First-principles data

r2SCAN+rVV10 predicts that Zr<sub>2</sub>SiAsTe<sub>2</sub> [P-4m2] has an elastic shear modulus of 36.3 GPa, an elastic modulus of 87.6 GPa, a ν of 0.21, a ρ of 6.42 g/cm³, a bulk modulus −V(∂P/∂V) of 39.5 GPa and a universal anisotropy index (5G_V/G<sub>R</sub> + K<sub>V</sub>/K<sub>R</sub> − 6) of 2.5.
r²SCAN predicts that BaZr<sub>4</sub>(AsO<sub>4</sub>)<sub>6</sub> [R-3] has an elastic shear modulus of 36.5 GPa, an elastic modulus of 87.1 GPa, a ν of 0.19, a ρ of 3.90 g/cm³, a bulk modulus −V(∂P/∂V) of 42.9 GPa and a universal anisotropy index (5G_V/G<sub>R</sub> + K<sub>V</sub>/K<sub>R</sub> − 6) of 1.1.
r²SCAN predicts that V<sub>2</sub>RuSi [Pma2] has an elastic shear modulus of 134 GPa and an elastic modulus of 341 GPa.
r²SCAN predicts that PtAl4Si [R-3m] has an elastic shear modulus of 41.8 GPa, an elastic modulus of 111 GPa, a ν of 0.33, a ρ of 5.24 g/cm³, a bulk modulus −V(∂P/∂V) of 107 GPa and a universal anisotropy index (5G_V/G<sub>R</sub> + K<sub>V</sub>/K<sub>R</sub> − 6) of 1.4.
r²SCAN predicts that Y<sub>3</sub>Ru<sub>4</sub>Al<sub>12</sub> [P6<sub>3</sub>/mmc] has an elastic shear modulus of 81.0 GPa, an elastic modulus of 201 GPa, a ν of 0.24, a ρ of 5.21 g/cm³, a bulk modulus −V(∂P/∂V) of 131 GPa and a universal anisotropy index (5G_V/G<sub>R</sub> + K<sub>V</sub>/K<sub>R</sub> − 6) of 0.07.
r²SCAN gives Ge<sub>3</sub>O<sub>4</sub> [P4<sub>2</sub>/mbc] an elastic shear modulus of 31.5 GPa, an elastic modulus of 84.4 GPa, a ν of 0.34, a ρ of 5.13 g/cm³, a bulk modulus −V(∂P/∂V) of 85.9 GPa and a universal anisotropy index (5G_V/G<sub>R</sub> + K<sub>V</sub>/K<sub>R</sub> − 6) of 7.9.
r2SCAN+rVV10 predicts that alpha-CuV<sub>2</sub>O<sub>6</sub> has an elastic shear modulus of 52 GPa and an elastic modulus of 131 GPa.
r²SCAN predicts that TiV<sub>2</sub>Pt [Ama2] has an elastic shear modulus of 103 GPa, an elastic modulus of 262 GPa, a ν of 0.27, a ρ of 9.95 g/cm³ and a bulk modulus −V(∂P/∂V) of 188 GPa.
r²SCAN gives ScCoNiSi<sub>3</sub> [I4/mmm] an elastic shear modulus of 93 GPa and an elastic modulus of 233 GPa.
r²SCAN predicts that HfMoGa [Imma] has an elastic shear modulus of 86.7 GPa, an elastic modulus of 222 GPa, a ν of 0.28, a ρ of 11.1 g/cm³, a bulk modulus −V(∂P/∂V) of 170 GPa and a universal anisotropy index (5G_V/G<sub>R</sub> + K<sub>V</sub>/K<sub>R</sub> − 6) of 0.19.
r2SCAN+U gives AlMoO<sub>3</sub> [P2<sub>1</sub>/c] an elastic shear modulus of 112 GPa and an elastic modulus of 289 GPa.
r2SCAN+rVV10 predicts that ThSe<sub>2</sub>I<sub>2</sub> [C2/m] has an elastic shear modulus of 7.1 GPa, an elastic modulus of 18.2 GPa, a ν of 0.29, a ρ of 5.65 g/cm³, a bulk modulus −V(∂P/∂V) of 12.8 GPa and a universal anisotropy index (5G_V/G<sub>R</sub> + K<sub>V</sub>/K<sub>R</sub> − 6) of 2.3.